Ca3InP3 in Pnma (at 600 K) was studied in DFT (r2SCAN), where its cubic forces at classical thermal displacements percent of harmonic equals 27, its four phonon percent of heat carrying phonons scattering equals 12 and its tunnelling percent of conductivity equals 26. Within r²SCAN+rVV10, C22H18Cr2HgO10 in P-1, No. 2 is found to have an electrons per atom (filled shells, Cr 3d) of 5.2, a band centre from the valence band top (filled shells, Cr 3d) of -1.58 eV, an electrons per atom (filled shells, Hg 5d) of 9.9, a band centre from the valence band top (filled shells, Hg 5d) of -5.82 eV, an electrons per atom (filled shells, H 1s) of 0.7 and a band centre from the valence band top (filled shells, H 1s) of -5.91 eV. Ag5Mg in R32 was studied in DFT (LDA), where its formation energy equals -0.12 eV per atom. Pd2Te2Se in P21/m, No. 11 was studied in DFT (r2SCAN), where its bulk modulus equals 67 GPa. Within hybrid DFT (HSE06), Ar migration by the interstitial mechanism in SrTiO3 in I4/mcm (tetragonal, charge 0) is found to have a migration barrier (within the (1 -1 0) plane) of 0.82 eV. SrCaAs2 in P-62m was studied in r²SCAN+rVV10, where its mean Bader basin volume (Sr) equals 19.8 Å³, its mean Bader basin volume (Ca) equals 15.7 Å³ and its mean Bader basin volume (As) equals 38.9 Å³. Mg6TiO8 in Fm-3m, No. 225 was studied in PBEsol+U, where its volume equals 10.2 Å³ per atom. Within r²SCAN+U, KMnW2O8 in C2/m, No. 12 is found to have an energy above hull of 59 meV/atom and a density of 4.92 g/cm³. Within DFT (PBEsol), CaZr2Co2 in I4/mmm, No. 139 is found to have a lowest optical phonon at the zone centre (negative if imaginary) of 118.5 cm⁻¹. Within hybrid DFT (HSE06), Rb2CrBr2Cl2 in Cmce, No. 64 is found to have a calculated least direct gap of 2.86 eV. CrAl10 in Fd-3m, No. 227 was studied in DFT (r2SCAN), where its plasma frequency equals 2.73 eV, its rms Fermi velocity equals 3.33 ×10⁵ m/s, its resistivity times mean free path equals 24.6 ×10⁻¹⁶ Ω m² and its spin polarisation of current equals -4 %. CuAuGa2S4 in I-4 was studied in DFT (r2SCAN), where its hole mass (in the ab plane) equals 1.3 m_e and its hole mass (along c) equals 0.73 m_e. Within r²SCAN with HSE06 band edges, a vacant silicon site (VSi) in IrSiS in P21/c, No. 14 (optimal growth conditions for forming the defect) (remark: further charges may be stable) is found to have a formation energy with Fermi level at valence band top (charge -1) of 4.25 eV, a formation energy with Fermi level at valence band top (charge -2) of 5.49 eV and a formation energy with Fermi level at valence band top (charge -3) of 7.35 eV. BiCuOSe in P4/nmm, No. 129 was studied in r²SCAN+SOC (remark: The undoped crystal's own electrons and holes change the coefficient by 10 μV/K or more up to 10¹⁸ per cm³ at 300 K, up to 10²⁰ at 600 K and up to 10²⁰ at 900 K, and the second set's often at heavier doping and lower temperature too. Those values, of which some even have their sign reversed, hang on the gap, and on giving electrons and holes the same relaxation time. r2SCAN usually makes a gap too narrow. HSE06 gives these bands a gap of 0.72 eV), where its undoped conductivity over relaxation time (300 K) equals 0.043 ×10¹⁸ per Ω m s, its undoped conductivity over relaxation time (600 K) equals 0.96 ×10¹⁸ per Ω m s and its undoped conductivity over relaxation time (900 K) equals 3.4 ×10¹⁸ per Ω m s. LaNi3Pt2 in P6/mmm, No. 191 was studied in DFT (r2SCAN), where its states at Fermi level with spin-orbit coupling equals 0.64 per eV per atom and its cohesive energy with spin-orbit coupling equals 5.14 eV/atom. Within DFT (r2SCAN), Ba5Re3O15F in P63cm is found to have a hole mass (in the ab plane) of 12 m_e and a hole mass (along c) of 14 m_e.